Calculated properties

InWO4(331) slab in Cmmm, top layer O, then InWO2
functional: r2SCAN+U
E_surf: 1.19 J m⁻²

ZrIrNiAl in F-43m, (110) surface, 4.4 Å film
functional: r2SCAN
E_surf: 1.71 J m⁻²

SrLaAlTiO6(011) slab in Pmmm
functional: r2SCAN
remark: may be polar
E_surf: 2.79 J m⁻²

ZnAl4As4Se in R3m, (11-20) surface, 4.0 Å film
functional: vdW-DF3-opt2
remark: doubtful: it includes the strain energy of another functional's geometry
E_surf: 0.68 J m⁻²

BaRhPdSb2 in P4/nmm, (100) surface, 9.4 Å film
functional: HSE06
remark: doubtful: it includes the strain energy of another functional's geometry
E_surf: 0.77 J m⁻²

Zr2S(010) slab in Pnnm
functional: r2SCAN
E_surf: 1.49 J m⁻²

Nb2Ru6B in Fm-3m, (111) surface, 4.5 Å film
functional: PET-OMat-S (machine-learned potential)
E_surf: 2.27 J m⁻²

Pd7Te3(001) slab in C2/m
functional: r2SCAN
remark: perhaps lowered by a distortion
E_surf: 0.44 J m⁻²

CsRbSn2P2(011) slab in Pmc2_1
functional: r2SCAN
remark: perhaps lowered by a distortion
E_surf: 0.26 J m⁻²

ZrNb7(101) slab in P4/mmm
functional: r2SCAN
E_surf: 2.17 J m⁻²

VPt in P4/mmm, (110) surface, 13.2 Å film
functional: PBEsol
E_surf: 2.99 J m⁻²

SmPt4In(211) slab in F-43m
functional: r2SCAN
E_surf: 1.42 J m⁻²

ZnSnSb2(213) slab in I-42d
functional: r2SCAN+rVV10
remark: may be polar
E_surf: 0.71 J m⁻²

W4MoO12(301) slab in I4/mmm
functional: r2SCAN
E_surf: 0.74 J m⁻²

URuB4 in Cmmm, (010) surface, 9.3 Å film
functional: PBEsol
E_surf: 3.17 J m⁻²

Sm2Cu2Cd(001) slab in P4/mbm
functional: r2SCAN
E_surf: 1.19 J m⁻²